DFT results

| Compound | Space group | Case | experiment | Theory | Result |
|---|---|---|---|---|---|
| Ga$_{3}$AlAsSb$_{3}$ | Pmm2 | +2.4% (100) biaxial strain, out-of-plane dimension fixed | - | r²SCAN | calculated smallest valence-to-conduction band gap at the same k-point 0.237 eV |
| B$_{2}$PSb | I-42d | - | - | r²SCAN | calculated smallest valence-to-conduction band gap at the same k-point 1.147 eV |
| Li$_{2}$HOCl | P4mm | - | - | GW (G0W0@HSE06) | calculated smallest valence-to-conduction band gap at the same k-point 9.069 eV |
| CsCoC$_{4}$O$_{4}$ | I-4 | - | - | v2-sregTM | calculated smallest valence-to-conduction band gap at the same k-point 3.991 eV |
| AuAlS$_{2}$ | C2/c | - | - | HSE06 | calculated smallest valence-to-conduction band gap at the same k-point 2.067 eV |
| In$_{5}$AlAs$_{6}$ | Pm | - | - | HSE06 | calculated smallest valence-to-conduction band gap at the same k-point 0.726 eV |
| MgZnC$_{4}$N$_{4}$S$_{4}$ | I-4 | - | - | r²SCAN0 | calculated smallest valence-to-conduction band gap at the same k-point 6.504 eV |
| KCl | - | - | band gap = 8.5 eV (NaCl type) | WC | calculated smallest valence-to-conduction band gap at the same k-point 5.148 eV |
| Sr$_{2}$SI$_{2}$ | R-3m | - | - | B1WC | calculated smallest valence-to-conduction band gap at the same k-point 4.472 eV |
| In6AlAs2P5 | Cm | - | - | HSE06 | calculated smallest valence-to-conduction band gap at the same k-point 1.385 eV |
| Sr$_{3}$S$_{2}$Se | P-3m1 | - | - | HISS+SOC | calculated smallest valence-to-conduction band gap at the same k-point 4.026 eV |
| Mg2ZrPbO6 | R3 | - | - | RS-DDH | calculated smallest valence-to-conduction band gap at the same k-point 4.516 eV |
| Rb$_{2}$PbTe$_{2}$ | Ibam | (001) in-plane biaxial strain of -0.75% | - | r²SCAN | calculated smallest valence-to-conduction band gap at the same k-point 1.875 eV |
| Ra$_{2}$AuInO$_{4}$ | P4/mmm | (110) in-plane biaxial strain of +1.5% | - | LDA | calculated smallest valence-to-conduction band gap at the same k-point 0.962 eV |
| CaCuTeF | P4/nmm | (001) in-plane biaxial strain of +1.5% | - | GW (G0W0@HSE06) | calculated smallest valence-to-conduction band gap at the same k-point 2.777 eV |
| Al$_{4}$As$_{3}$Bi | P-43m | - | - | GW (G0W0@r²SCAN) | calculated smallest valence-to-conduction band gap at the same k-point 1.141 eV |
| RbHS | Cmcm | with the lattice vectors of KHS | - | r²SCANh | calculated smallest valence-to-conduction band gap at the same k-point 4.461 eV |
| PbAt$_{2}$ | - | isolated sheet | - | HSE06 | calculated smallest valence-to-conduction band gap at the same k-point 3.092 eV |
| NaMgAsO$_{4}$ | I-4 | at 10 GPa | - | PBEsol | calculated smallest valence-to-conduction band gap at the same k-point 4.444 eV |
| KSrAs | P4/nmm | - | - | DD-RSH-CAM | calculated smallest valence-to-conduction band gap at the same k-point 1.879 eV; median optical transition energy E$_{med}$ 4.298 eV |
| Ag$_{2}$AlBO$_{4}$ | I-4 | - | - | PBEsol | calculated smallest valence-to-conduction band gap at the same k-point 1.065 eV |
| CdHg$_{2}$Zn$_{3}$Se$_{6}$ | Pmm2 | - | - | PBE0-1/3 | calculated smallest valence-to-conduction band gap at the same k-point 2.403 eV |
| Pb4Sn2Se5Te | P3m1 | at 6 GPa | - | HSE06 | calculated smallest valence-to-conduction band gap at the same k-point 0.155 eV |
| RbLiZnO2 | P3m1 | on the lattice of KLiZnO2 | - | DD-r²SCANH | calculated smallest valence-to-conduction band gap at the same k-point 4.949 eV |
| Au$_{2}$SiS$_{3}$ | Cc | with the lattice vectors of Au$_{2}$GeS$_{3}$ | - | HISS+SOC | calculated smallest valence-to-conduction band gap at the same k-point 2.739 eV |
| orthorhombic CaZrO$_{3}$ | - | at 8 GPa | - | HSE06 | calculated smallest valence-to-conduction band gap at the same k-point 5.789 eV |
| Cs2TeN2 | R-3m | - | - | HSE06 | calculated smallest valence-to-conduction band gap at the same k-point 2.437 eV |
| Cu4CdHgSn2Te8 | Amm2 | - | - | HSE06 | calculated smallest valence-to-conduction band gap at the same k-point 0.419 eV |
| Mg$_{2}$CdZnTe$_{4}$ | P-42m | - | - | WC | calculated smallest valence-to-conduction band gap at the same k-point 1.388 eV |
| karrooite (MgTi$_{2}$O$_{5}$) | Cmcm | (010) in-plane biaxial strain of -1.6% | unstrained MgTi2O5 (Cmcm): band gap = 3.6 eV (298 K) | HSE06 | calculated smallest valence-to-conduction band gap at the same k-point 4.472 eV |
| Al$_{4}$CO$_{4}$ | Cmc2$_{1}$ | +2% uniaxial deformation along [010], cell otherwise fixed | - | DD-RSH-CAM | calculated smallest valence-to-conduction band gap at the same k-point 6.734 eV |
| InSiTe$_{3}$ | - | isolated sheet, isotropic in-plane strain of -1.5% | - | HSE06 | calculated smallest valence-to-conduction band gap at the same k-point 1.535 eV; strain energy per atom 4.571 meV/atom; mean normal membrane stress (tension positive) -1.159 N/m |